Simulation summary

Compound	Symmetry	Functional	Result
tetragonal Sr2ThS4 (strontium thorium sulfide)	I-42d	r2SCAN+rVV10	unit cell volume 667.5 Å³; number of atoms in the cell 28
tetragonal Y6Ga3O2 (yttrium gallium oxide)	I4/mmm	SevenNet-l3i5 (machine-learned potential)	unit cell volume 506.3 Å³; number of atoms in the cell 22
orthorhombic InMgNO	Pmc2_1	HSE06 hybrid DFT	volume of the unit cell (Z = 2) 111.0 Å³
trigonal TiTaN (titanium tantalum nitride)	P3m1	DFT (PBEsol)	volume of the conventional unit cell 37.77 Å³; number of atoms in the cell 3
tetragonal MnGe2 (manganese germanide)	I4/mcm	revTPSS	volume of the conventional unit cell 170.5 Å³; number of atoms in the cell 12
tetragonal In2PAs	P4/mmm	PET-MAD-S 1.6 (machine-learned potential)	unit cell volume 87.46 Å³; number of formula units Z 1
thortveitite-type In2Si2O7	-	SevenNet-0 (machine-learned potential)	volume of the unit cell (Z = 2) 273.3 Å³
tetragonal MgPd5Te (magnesium palladium telluride)	P4/mmm	r2SCAN meta-GGA	unit cell volume (Z = 1) 118.8 Å³
Cs2LiInCl6	P4/mmm	revPBE+D3(BJ)	volume of the conventional unit cell 294.1 Å³; number of formula units Z 1
rhombohedral B5P3AsSb	R3m	PBE0	unit cell volume (hexagonal axes) 395.3 Å³; number of formula units Z 3
orthorhombic NbBeSi (niobium beryllium silicide)	Pnma	r2SCAN meta-GGA	volume of the conventional unit cell (12 atoms) 151.2 Å³; volume per atom 12.60 Å³
InP	I4/mcm	MACE-MPA-0 (machine-learned potential)	volume of the unit cell (16 atoms) 342.4 Å³
tetragonal SiS2	-	PET-OMat-S (machine-learned potential)	unit cell volume 279.2 Å³; number of atoms in the cell 12
hexagonal HfNi2IrB2 (hafnium nickel iridium boride)	P6_222	r2SCAN meta-GGA	volume of the conventional unit cell 194.9 Å³; number of formula units Z 3
SrGdCuTe2S	Cmcm	r2SCAN+rVV10	unit cell volume (Z = 4) 633.1 Å³
rhombohedral Mo2Mn3Co intermetallic	R-3m	r2SCAN meta-GGA	unit cell volume (hexagonal axes, Z = 3) 216.2 Å³; volume per atom 12.01 Å³